| compound | space group | system | theory | remark | result |
|---|---|---|---|---|---|
| Ca2Pd3Ge | R-3m, no. 166 | CB electrons | r2SCAN with spin–orbit coupling | The undoped crystal's own electrons and holes change the coefficient by 10 μV/K or more up to 10²¹ per cm³ at 300 K, up to 10²¹ at 600 K and up to 10²¹ at 900 K, and the second set's often at heavier doping and lower temperature too. Those values hang on the overlap, and on giving electrons and holes the same relaxation time | maximum power factor per unit relaxation time (PF/τ) at 300 K 2.4 ×10¹⁰ W/(m K² s); maximum power factor per unit relaxation time (PF/τ) at 600 K 8.1 ×10¹⁰ W/(m K² s); maximum power factor per unit relaxation time (PF/τ) at 900 K 13 ×10¹⁰ W/(m K² s) |
| marcasite-type RuSb2 | - | CB electrons | r2SCAN with spin–orbit coupling | The undoped crystal's own electrons and holes change the coefficient by 10 μV/K or more up to 10¹⁹ per cm³ at 300 K, up to 10²⁰ at 600 K and up to 10²⁰ at 900 K, and the second set's often at heavier doping and lower temperature too. Those values, of which some even have their sign reversed, hang on the gap, and on giving electrons and holes the same relaxation time. HSE06 gives these bands a gap of 0.52 eV | maximum power factor per unit relaxation time (PF/τ) at 300 K 8.8 ×10¹⁰ W/(m K² s); maximum power factor per unit relaxation time (PF/τ) at 600 K 25 ×10¹⁰ W/(m K² s); maximum power factor per unit relaxation time (PF/τ) at 900 K 49 ×10¹⁰ W/(m K² s) |
| beta-NaFeO2-type LiGaS2 | - | CB electrons | HSE06 with spin–orbit coupling | - | peak τ-scaled power factor σS²/τ at 300 K under the constraint abs(S) ≥ 100 μV K⁻¹ 2.5 ×10¹⁰ W/(m K² s) |
| KH4C2PO6 | P21, no. 4 | CB electrons | r2SCAN with spin–orbit coupling | The electrons are so heavy that they may hop rather than move in bands, which the calculation assumes | maximum power factor per unit relaxation time (PF/τ) at 300 K 6.0 ×10¹⁰ W/(m K² s); maximum power factor per unit relaxation time (PF/τ) at 600 K 4.4 ×10¹⁰ W/(m K² s); maximum power factor per unit relaxation time (PF/τ) at 900 K 3.3 ×10¹⁰ W/(m K² s) |
| Tm(HCO2)3 | R3m | electrons | r2SCAN with spin–orbit coupling | - | maximum power factor per unit relaxation time (PF/τ) at 300 K 9.3 ×10¹⁰ W/(m K² s); maximum power factor per unit relaxation time (PF/τ) at 600 K 25 ×10¹⁰ W/(m K² s); maximum power factor per unit relaxation time (PF/τ) at 900 K 42 ×10¹⁰ W/(m K² s) |
| Ba2SiN2 | Cmce, no. 64 | CB electrons | r2SCAN with spin–orbit coupling | The undoped crystal's own electrons and holes change the coefficient by 10 μV/K or more up to 10²⁰ per cm³ at 300 K, up to 10²⁰ at 600 K and up to 10²¹ at 900 K, and the second set's often at heavier doping and lower temperature too. Those values hang on the overlap, and on giving electrons and holes the same relaxation time. r2SCAN can close a real gap | maximum power factor per unit relaxation time (PF/τ) at 300 K 14 ×10¹⁰ W/(m K² s); maximum power factor per unit relaxation time (PF/τ) at 600 K 17 ×10¹⁰ W/(m K² s); maximum power factor per unit relaxation time (PF/τ) at 900 K 16 ×10¹⁰ W/(m K² s) |
| defect chalcopyrite ZnGa2Te4 | I-4 | electrons | r2SCAN with spin–orbit coupling | - | maximum power factor per unit relaxation time (PF/τ) at 300 K 10 ×10¹⁰ W/(m K² s); maximum power factor per unit relaxation time (PF/τ) at 600 K 35 ×10¹⁰ W/(m K² s); maximum power factor per unit relaxation time (PF/τ) at 900 K 63 ×10¹⁰ W/(m K² s) |
| Cu2WS4 | P-42m | electrons | HSE06 with spin–orbit coupling | - | maximum power factor per unit relaxation time (PF/τ) at 300 K 8.6 ×10¹⁰ W/(m K² s); maximum power factor per unit relaxation time (PF/τ) at 600 K 23 ×10¹⁰ W/(m K² s); maximum power factor per unit relaxation time (PF/τ) at 900 K 35 ×10¹⁰ W/(m K² s) |
| FeB-type HfSi | Pnma, no. 62 | CB electrons | r2SCAN with spin–orbit coupling | The undoped crystal's own electrons and holes change the coefficient by 10 μV/K or more up to 10²¹ per cm³ at 300 K, up to 10²¹ at 600 K and up to 10²¹ at 900 K, and the second set's often at heavier doping and lower temperature too. Those values hang on the overlap, and on giving electrons and holes the same relaxation time. HSE06 gives these bands no gap | maximum power factor per unit relaxation time (PF/τ) at 300 K 6.4 ×10¹⁰ W/(m K² s); maximum power factor per unit relaxation time (PF/τ) at 600 K 20 ×10¹⁰ W/(m K² s); maximum power factor per unit relaxation time (PF/τ) at 900 K 30 ×10¹⁰ W/(m K² s) |
| sodalite-type Ca4Al6O12S | I-43m, no. 217 | CB electrons | HSE06 with spin–orbit coupling | - | maximum power factor per unit relaxation time (PF/τ) at 300 K 2.8 ×10¹⁰ W/(m K² s); maximum power factor per unit relaxation time (PF/τ) at 600 K 7.7 ×10¹⁰ W/(m K² s); maximum power factor per unit relaxation time (PF/τ) at 900 K 14 ×10¹⁰ W/(m K² s) |
| full-Heusler Ba2AuSb | - | CB electrons | r2SCAN with spin–orbit coupling | The undoped crystal's own electrons and holes change the coefficient by 10 μV/K or more up to 10¹⁹ per cm³ at 900 K, and the second set's often at heavier doping and lower temperature too. Those values hang on the gap, and on giving electrons and holes the same relaxation time. r2SCAN usually makes a gap too narrow. HSE06 gives these bands a gap of 0.90 eV | maximum power factor per unit relaxation time (PF/τ) at 300 K 20 ×10¹⁰ W/(m K² s); maximum power factor per unit relaxation time (PF/τ) at 600 K 56 ×10¹⁰ W/(m K² s); maximum power factor per unit relaxation time (PF/τ) at 900 K 84 ×10¹⁰ W/(m K² s) |
| DyCuW2O8 | P-1 | electrons | HSE06 | - | maximum power factor per unit relaxation time (PF/τ) at 300 K 8.8 ×10¹⁰ W/(m K² s); maximum power factor per unit relaxation time (PF/τ) at 600 K 20 ×10¹⁰ W/(m K² s); maximum power factor per unit relaxation time (PF/τ) at 900 K 27 ×10¹⁰ W/(m K² s) |
| Sr2LuNbO6 | P21/c, no. 14 | CB electrons | HSE06 with spin–orbit coupling | - | maximum power factor per unit relaxation time (PF/τ) at 300 K 24 ×10¹⁰ W/(m K² s); maximum power factor per unit relaxation time (PF/τ) at 600 K 54 ×10¹⁰ W/(m K² s); maximum power factor per unit relaxation time (PF/τ) at 900 K 76 ×10¹⁰ W/(m K² s) |
| MgZn2S3 | Cmc21, no. 36 | positive charge carriers (holes) | HSE06 with spin–orbit coupling | - | maximum power factor per unit relaxation time (PF/τ) at 300 K 12 ×10¹⁰ W/(m K² s); maximum power factor per unit relaxation time (PF/τ) at 600 K 36 ×10¹⁰ W/(m K² s); maximum power factor per unit relaxation time (PF/τ) at 900 K 57 ×10¹⁰ W/(m K² s) |
| Yb2CdSb2 | Cmc21, no. 36 | CB electrons | r2SCAN with spin–orbit coupling | The undoped crystal's own electrons and holes change the coefficient by 10 μV/K or more up to 10²⁰ per cm³ at 300 K, up to 10²¹ at 600 K and up to 10²¹ at 900 K, and the second set's often at heavier doping and lower temperature too. Those values hang on the overlap, and on giving electrons and holes the same relaxation time. r2SCAN can close a real gap. HSE06 gives these bands no gap | maximum power factor per unit relaxation time (PF/τ) at 300 K 8.2 ×10¹⁰ W/(m K² s); maximum power factor per unit relaxation time (PF/τ) at 600 K 20 ×10¹⁰ W/(m K² s); maximum power factor per unit relaxation time (PF/τ) at 900 K 33 ×10¹⁰ W/(m K² s) |
| β2-Na2ThF6 | - | CB electrons | r2SCAN with spin–orbit coupling | The electrons are so heavy that they may hop rather than move in bands, which the calculation assumes | maximum power factor per unit relaxation time (PF/τ) at 300 K 6.1 ×10¹⁰ W/(m K² s); maximum power factor per unit relaxation time (PF/τ) at 600 K 4.7 ×10¹⁰ W/(m K² s); maximum power factor per unit relaxation time (PF/τ) at 900 K 4.3 ×10¹⁰ W/(m K² s) |
| P-AuBr | - | CB electrons | r2SCAN with spin–orbit coupling | - | maximum power factor per unit relaxation time (PF/τ) at 300 K 21 ×10¹⁰ W/(m K² s); maximum power factor per unit relaxation time (PF/τ) at 600 K 46 ×10¹⁰ W/(m K² s) |
| BaSn2O2(OH)2 | P21/m, no. 11 | CB electrons | r2SCAN with spin–orbit coupling | - | maximum power factor per unit relaxation time (PF/τ) at 300 K 8.3 ×10¹⁰ W/(m K² s); maximum power factor per unit relaxation time (PF/τ) at 600 K 25 ×10¹⁰ W/(m K² s); maximum power factor per unit relaxation time (PF/τ) at 900 K 44 ×10¹⁰ W/(m K² s) |
| Y2C3 | I-43d | electrons | r2SCAN with spin–orbit coupling | The undoped crystal's own electrons and holes change the coefficient by 10 μV/K or more up to 10²¹ per cm³ at 300 K, up to 10²¹ at 600 K and up to 10²¹ at 900 K, and the second set's often at heavier doping and lower temperature too. Those values hang on the overlap, and on giving electrons and holes the same relaxation time. r2SCAN can close a real gap. HSE06 gives these bands no gap | maximum power factor per unit relaxation time (PF/τ) at 300 K 4.3 ×10¹⁰ W/(m K² s); maximum power factor per unit relaxation time (PF/τ) at 600 K 8.8 ×10¹⁰ W/(m K² s); maximum power factor per unit relaxation time (PF/τ) at 900 K 10 ×10¹⁰ W/(m K² s) |
| antifluorite Li2Te | Fm-3m, no. 225 | CB electrons | r2SCAN with spin–orbit coupling | - | maximum power factor per unit relaxation time (PF/τ) at 300 K 7.9 ×10¹⁰ W/(m K² s); maximum power factor per unit relaxation time (PF/τ) at 600 K 22 ×10¹⁰ W/(m K² s); maximum power factor per unit relaxation time (PF/τ) at 900 K 40 ×10¹⁰ W/(m K² s) |
| Ba2TbSbO6 | Fm-3m, no. 225 | CB electrons | HSE06 | - | peak τ-scaled power factor σS²/τ at 300 K under the constraint abs(S) ≥ 100 μV K⁻¹ 2.5 ×10¹⁰ W/(m K² s); peak τ-scaled power factor σS²/τ at 600 K under the constraint abs(S) ≥ 100 μV K⁻¹ 8.0 ×10¹⁰ W/(m K² s) |
| ZnPtTeO6 | P-31c, no. 163 | positive charge carriers (holes) | HSE06 with spin–orbit coupling | - | maximum power factor per unit relaxation time (PF/τ) at 300 K 21 ×10¹⁰ W/(m K² s); maximum power factor per unit relaxation time (PF/τ) at 600 K 25 ×10¹⁰ W/(m K² s); maximum power factor per unit relaxation time (PF/τ) at 900 K 23 ×10¹⁰ W/(m K² s) |
| ZnBeSe2 | I-42d | holes | r2SCAN with spin–orbit coupling | - | maximum power factor per unit relaxation time (PF/τ) at 300 K 7.3 ×10¹⁰ W/(m K² s); maximum power factor per unit relaxation time (PF/τ) at 600 K 26 ×10¹⁰ W/(m K² s); maximum power factor per unit relaxation time (PF/τ) at 900 K 53 ×10¹⁰ W/(m K² s) |
| AgCuAl2Te4 | I-4, no. 82 | positive charge carriers (holes) | r2SCAN with spin–orbit coupling | - | maximum power factor per unit relaxation time (PF/τ) at 300 K 6.3 ×10¹⁰ W/(m K² s); maximum power factor per unit relaxation time (PF/τ) at 600 K 20 ×10¹⁰ W/(m K² s); maximum power factor per unit relaxation time (PF/τ) at 900 K 36 ×10¹⁰ W/(m K² s) |